crystal & space group & functional & result \\
\hline
Cs2SnP2Se6 & P21/c & r2SCAN & volume of the unit cell 1525 Å³; number of atoms in the cell 44 \\
C4GeSi5 & I-4 & r2SCANh & cell volume V (20 atoms) 239.4 Å³ \\
Pb3Sn2CdS6 & C2/m & PET-OMAD-S (machine-learned potential) & unit cell volume 575.0 Å³; number of formula units Z 2; volume per atom 23.96 Å³ \\
Cl3K2Na & P-3m1 & r2SCAN+rVV10 & unit cell volume (6 atoms) 162.5 Å³ \\